First-principles data

When a random alloy of Ca0.75Cr0.25O (Fm-3m) is calculated with r²SCAN, the V/N is 13.0 Å³ per atom.
We ran r2SCAN+U+rVV10 on monoclinic FeThBr6 (C2/c, No. 15) and found that its magnetic moment per atom is 0.00 Bohr magnetons per atom.
We ran r2SCAN+D3(BJ) on orthorhombic SrO2 (Cmcm, No. 63) and found that its lowest zone-centre optic mode frequency (negative when imaginary) is 84.97 cm⁻¹, its average ε_∞ is 2.680 and its n_avg (long-wavelength limit, mean over directions) is 1.637.
We ran r2SCAN + SOC on CsNa2Bi (P-3m1) and found that its r2SCAN-calculated gap including spin-orbit effects is 0.00 eV.
When monoclinic Zn6STe5 (Pm, No. 6) is calculated with HSE, the calculated widest band gap in the vicinity of the Fermi level is 1.750 eV and the calculated highest occupied to lowest unoccupied eigenvalue gap is 1.750 eV.
When Ba2Cu2AsP (P-6m2) is calculated with r²SCAN, the solar absorptance of an opaque sample is 64 %, the visible light transmission (VLT) through a 10 nm film is 33 %, the bandwidth of hyperbolic dispersion is 0.00 eV and the mean ε2 over 800–2500 nm (interband only, no Drude term) is 1.3.
We ran r²SCAN on Sc3Te (P21/m) and found that its (ρλ)_max (worst transport axis) is 135 ×10⁻¹⁶ Ω m².
We ran HSE on orthorhombic CrNiP2 (Pmc21, No. 26) and found that its calculated band gap is 0.00 eV.
We ran MACE-MPA-0 (machine-learned potential) on trigonal Sn3Ge3Si2 (P3m1, No. 156) and found that its elastic constant C44 is 19.82 GPa, its Voigt-Reuss-Hill Poisson ratio ν_VRH is 0.324, its empirical Vickers hardness estimate is 3.506 GPa, its longitudinal wave speed c_L in a polycrystal is 4.267 km/s, its polycrystalline transverse sound velocity is 2.178 km/s and its Θ_D (elastic) is 243.0 K.
We ran r²SCAN on monoclinic La2InGe (P21/m, No. 11) and found that its calculated band gap is 0.00 eV.
When L12 NbRh3 is calculated with r²SCAN, the root-mean-square displacement of Nb along one axis at 298 K is 0.058 Å and the root-mean-square displacement of Rh along one axis at 298 K is 0.056 Å.
When Hf3Te2 (I4/mmm) is calculated with MS0, the N(E) within ~0.4 eV of E_F is 0.590 states/eV per atom.